DFT results

tetragonal intermetallic Nb4Re (#87); TM (remark: doubtful: it includes the strain energy of another functional's geometry); formation energy -0.16 eV per atom
cubic intermetallic Ti2MoRh (#221); vdW-DF-cx (remark: doubtful: it includes the strain energy of another functional's geometry); formation energy -0.54 eV per atom
Y10Ta4O25 (Pm); r2SCAN; formation energy -3.65 eV per atom
CeAg3F7 (Cm); r2SCAN; formation energy -2.43 eV per atom
cubic hafnium oxide Hf4O (#221); MACE-MPA-0 (machine-learned potential); formation energy -1.11 eV per atom
tetragonal manganese cobalt silicide Mn3Co4Si (#139); r2SCAN; formation energy -0.30 eV per atom
tetragonal calcium manganese rhodium arsenide CaMnRhAs2 (#119); r2SCAN; formation energy -0.80 eV per atom
tetragonal strontium samarium aluminum oxide SrSmAlO4 (#107); r2SCAN; formation energy -3.44 eV per atom
orthorhombic sodium gold hydride Na3AuH4 (#31); r2SCAN; formation energy -0.22 eV per atom
orthorhombic magnesium cobalt germanide MgCoGe (#62); r2SCAN; formation energy -0.20 eV per atom
tetragonal Sc2Rh4ZnAgB (#107); MACE-MPA-0 (machine-learned potential); formation energy -0.64 eV per atom
orthorhombic intermetallic LaCuPt2Zn2 (#66); LDA (remark: doubtful: it includes the strain energy of another functional's geometry); formation energy -0.64 eV per atom